{"formula": "tetragonal LiIrGe", "sg": "P4/nmm", "xc": "DFT (r2SCAN)", "unit cell volume [Å³]": 100.8, "number of atoms in the cell": 6}
{"formula": "t-hafnium(IV) oxide", "xc": "AM05", "unit cell volume [Å³]": 65.63, "number of formula units Z": 2}
{"formula": "monoclinic Al5GaSe6", "sg": "Cm", "xc": "PET-OMAD-S+D3(BJ) (machine-learned potential)", "unit cell volume [Å³]": 556.5, "number of atoms in the cell": 24}
{"formula": "monoclinic K4In4Po3Te", "sg": "Cm", "xc": "DFT (r2SCAN)", "unit cell volume [Å³]": 930.1, "number of atoms in the cell": 24}
{"formula": "tetragonal BaCuSn3", "sg": "I4mm", "xc": "hybrid DFT (HSE06)", "unit cell volume (Z = 2) [Å³]": 270.6, "volume per atom [Å³]": 27.06}
{"formula": "tetragonal LiReSbBi", "sg": "I4/mmm", "xc": "PW91", "unit cell volume [Å³]": 361.7, "number of atoms in the cell": 16}
{"formula": "Sn", "sg": "Pm-3m", "xc": "DFT (r2SCAN)", "unit cell volume (1 atom) [Å³]": 28.62, "volume per atom [Å³]": 28.62}
{"formula": "hexagonal Cd3Se2Te", "sg": "P63mc", "xc": "bond-order (force field)", "unit cell volume [Å³]": 354.8, "number of atoms in the cell": 12}
{"formula": "tetragonal Sc3MgIr2", "sg": "P4/mmm", "xc": "DFT (r2SCAN)", "unit cell volume (Z = 1) [Å³]": 116.3}
{"formula": "rhombohedral Pb3MgSnTe5", "sg": "R3m", "xc": "DFT (r2SCAN)", "unit cell volume (hexagonal axes) [Å³]": 980.1, "number of atoms in the cell": 30}
{"formula": "trigonal Cu2GaAl2", "sg": "P-3m1", "xc": "optB88-vdW", "unit cell volume [Å³]": 77.58, "number of formula units Z": 1}
{"formula": "trigonal AlBN2", "sg": "P3m1", "xc": "DFT-PBE", "unit cell volume (Z = 1) [Å³]": 33.33}
{"formula": "hexagonal Sr(BF4)3", "sg": "P63/m", "xc": "DFT (r2SCAN)", "unit cell volume [Å³]": 441.0, "number of formula units Z": 2, "volume per atom [Å³]": 13.78}
{"formula": "monoclinic K3RbGe2As4", "sg": "Cm", "xc": "hybrid DFT (HSE06)", "unit cell volume (20 atoms) [Å³]": 639.2, "volume per atom [Å³]": 31.96}
{"formula": "MgCd2ZnTe2Se2", "sg": "P1", "xc": "DFT-PBEsol", "unit cell volume (8 atoms) [Å³]": 232.1}
{"formula": "tetragonal Ta2Ni3", "sg": "P4/nmm", "xc": "SevenNet-l3i5 (machine-learned potential)", "unit cell volume [Å³]": 136.3, "number of atoms in the cell": 10}
{"formula": "RbNaSe", "sg": "P4/nmm", "xc": "DFT-PBEsol", "unit cell volume (Z = 2) [Å³]": 182.0}
{"formula": "orthorhombic La12GaSi5", "sg": "Immm", "xc": "DFT (r2SCAN)", "unit cell volume (36 atoms) [Å³]": 1083, "volume per atom [Å³]": 30.09}
{"formula": "tetragonal sodium lanthanum titanate (NaLaTi2O6)", "sg": "P4/mmm", "xc": "DFT-PBEsol", "unit cell volume [Å³]": 116.0, "number of atoms in the cell": 10, "volume per atom [Å³]": 11.60}
{"formula": "tetragonal ScRh2Si2", "sg": "I4/mmm", "xc": "SCAN", "unit cell volume [Å³]": 151.7, "number of formula units Z": 2}
{"formula": "BeTe", "sg": "Cmc21", "xc": "DFT (r2SCAN)", "unit cell volume [Å³]": 181.6, "number of atoms in the cell": 8, "volume per atom [Å³]": 22.71}
{"formula": "orthorhombic Tl3SeBr", "sg": "Pnma", "xc": "HSE06+D3", "unit cell volume [Å³]": 619.4, "number of atoms in the cell": 20}
{"formula": "rhombohedral NaBa3TaO6", "sg": "R-3c", "xc": "DFT (r2SCAN)", "unit cell volume (hexagonal axes) [Å³]": 1096, "number of formula units Z": 6}
{"formula": "orthorhombic WMo7", "sg": "Cmmm", "xc": "r2SCAN+D3(BJ)-ATM", "unit cell volume [Å³]": 249.0, "number of atoms in the cell": 16, "volume per atom [Å³]": 15.56}
{"formula": "rhombohedral RuRh2PtGa4", "sg": "R-3m", "xc": "DFT (r2SCAN)", "unit cell volume (hexagonal axes) [Å³]": 331.0, "number of formula units Z": 3}
{"formula": "monoclinic TiVMo2N4", "sg": "P2/m", "xc": "PET-OMat-S (machine-learned potential)", "unit cell volume (Z = 1) [Å³]": 77.36}
{"formula": "monoclinic Na6Al2As3P", "sg": "Cm", "xc": "vdW-DF-C09", "unit cell volume [Å³]": 559.6, "number of formula units Z": 2, "volume per atom [Å³]": 23.31}
{"formula": "YGa3N4", "sg": "Pm", "xc": "DFT (r2SCAN)", "unit cell volume (8 atoms) [Å³]": 103.4, "volume per atom [Å³]": 12.93}
{"formula": "cubic YAu2Al", "sg": "Fm-3m", "xc": "DFT (r2SCAN)", "unit cell volume (Z = 4) [Å³]": 312.8}
{"formula": "alpha-cristobalite SiO2", "sg": "P41212", "xc": "SevenNet-l3i5 (machine-learned potential)", "unit cell volume [Å³]": 184.9, "number of atoms in the cell": 12}
{"formula": "tetragonal Ca2Zn7In", "sg": "P-4m2", "xc": "DFT (r2SCAN)", "unit cell volume (Z = 1) [Å³]": 194.8}
{"formula": "rhombohedral ZnAlSbSe", "sg": "R3m", "xc": "PBEsol+U", "unit cell volume (hexagonal axes) [Å³]": 309.5, "number of atoms in the cell": 12}